| formula | symmetry | method | cell volume [Å³] | number of formula units Z | volume per atom [Å³] |
|---|---|---|---|---|---|
| Al₅IrTi₂ | No. 12 | HSE06 | 244.4 | 2 | 15.28 |